Calculated properties

Within r²SCAN, a B2Ta3(201) slab [P4/mbm] (remark: on (201), with the saddle 1.11 eV below the gas) is found to have a N2 dissociation barrier starting from the gas-phase molecule at the r2SCAN level of 0.00 eV.